Calculated properties

formula; space group; theory; remark; result
orthorhombic Sr2WO5; Pnma, No. 62; DFT-r2SCAN; has imaginary modes; "most imaginary phonon frequency -89 1/cm; high-frequency edge of the phonon DOS 874 1/cm; highest zone-centre LO frequency 874 1/cm"
Sr2MgMoO6; C2/m; DFT-r2SCAN; has imaginary modes; "most imaginary phonon frequency -27 1/cm; high-frequency edge of the phonon DOS 823 1/cm"
monoclinic Ca2AgO3; C2/m, No. 12; DFT-r2SCAN; has imaginary modes; most imaginary phonon frequency -130 1/cm
orthorhombic strontium hafnate (SrHfO3); Imma, No. 74; DFT-r2SCAN; has imaginary modes; "most imaginary phonon frequency -64 1/cm; high-frequency edge of the phonon DOS 823 1/cm"
Ge4Sb2Te7; R-3m; r2SCAN+rVV10; has imaginary modes; most imaginary phonon frequency -80 1/cm
monoclinic Zn2SnTa2O8; C2/c, No. 15; DFT-r2SCAN; has imaginary modes; "most imaginary phonon frequency -51 1/cm; high-frequency edge of the phonon DOS 799 1/cm; highest zone-centre LO frequency 799 1/cm"
tetragonal potassium tetrafluoroaluminate (KAlF4); P4/mbm, No. 127; DFT-r2SCAN; has imaginary modes; "most imaginary phonon frequency -46 1/cm; high-frequency edge of the phonon DOS 776 1/cm; highest zone-centre LO frequency 769 1/cm"
tetragonal La2Ti2O5S2; I4/mmm, No. 139; DFT-r2SCAN; has imaginary modes; "most imaginary phonon frequency -91 1/cm; high-frequency edge of the phonon DOS 1025 1/cm; highest zone-centre LO frequency 1025 1/cm"
CrB2O6; Ibam; DFT-r2SCAN; has imaginary modes; "most imaginary phonon frequency -51 1/cm; high-frequency edge of the phonon DOS 1353 1/cm; highest zone-centre LO frequency 1353 1/cm"
tetragonal Ba2Zn3As2O2; I4/mmm, No. 139; DFT-r2SCAN; has imaginary modes; "most imaginary phonon frequency -259 1/cm; high-frequency edge of the phonon DOS 494 1/cm; highest zone-centre LO frequency 409 1/cm"
tetragonal Nb5Te4; I4/m, No. 87; DFT-r2SCAN; has imaginary modes; "most imaginary phonon frequency -55 1/cm; high-frequency edge of the phonon DOS 242 1/cm"
LaMoO5; P21/c; DFT-r2SCAN; has imaginary modes; "most imaginary phonon frequency -48 1/cm; high-frequency edge of the phonon DOS 968 1/cm"
trigonal Cs3As2F9; P-3m1, No. 164; DFT-r2SCAN; has imaginary modes; "most imaginary phonon frequency -164 1/cm; high-frequency edge of the phonon DOS 557 1/cm; highest zone-centre LO frequency 557 1/cm"
monoclinic ScGeF7; P21/m, No. 11; DFT-r2SCAN; has imaginary modes; "most imaginary phonon frequency -58 1/cm; high-frequency edge of the phonon DOS 740 1/cm; highest zone-centre LO frequency 740 1/cm"
C; R-3m; r2SCAN+rVV10; has imaginary modes; "most imaginary phonon frequency -34 1/cm; high-frequency edge of the phonon DOS 1644 1/cm"
tetragonal Ca4ZnCoSi4O14; P-4, No. 81; r2SCAN+U; has imaginary modes; "most imaginary phonon frequency -31 1/cm; high-frequency edge of the phonon DOS 1084 1/cm; highest zone-centre LO frequency 1082 1/cm"
ZnSnSi4O10; P4/ncc; DFT-r2SCAN; has imaginary modes; "most imaginary phonon frequency -63 1/cm; high-frequency edge of the phonon DOS 1239 1/cm; highest zone-centre LO frequency 1239 1/cm"
monoclinic Ca2FePdO6; C2/m, No. 12; r2SCAN+U; has imaginary modes; most imaginary phonon frequency -120 1/cm
orthorhombic Sr3SnS4; Pmmm, No. 47; r2SCAN+rVV10; has imaginary modes; "most imaginary phonon frequency -136 1/cm; high-frequency edge of the phonon DOS 285 1/cm; highest zone-centre LO frequency 285 1/cm"
rhombohedral perovskite barium cerate; -; DFT-r2SCAN; has imaginary modes; "most imaginary phonon frequency -28 1/cm; high-frequency edge of the phonon DOS 679 1/cm"
orthorhombic SrLaCuSe3; Cmcm, No. 63; r2SCAN+rVV10; has imaginary modes; "most imaginary phonon frequency -25 1/cm; high-frequency edge of the phonon DOS 215 1/cm; highest zone-centre LO frequency 215 1/cm"
orthorhombic Ca2MnCrN4; Pmmn, No. 59; DFT-r2SCAN; has imaginary modes; most imaginary phonon frequency -48 1/cm
Ba5Bi2O9(O2); C2; DFT-r2SCAN; has imaginary modes; "most imaginary phonon frequency -29 1/cm; high-frequency edge of the phonon DOS 848 1/cm"
LaNiSb; P63/mmc; DFT-r2SCAN; has imaginary modes; "most imaginary phonon frequency -14 1/cm; high-frequency edge of the phonon DOS 221 1/cm"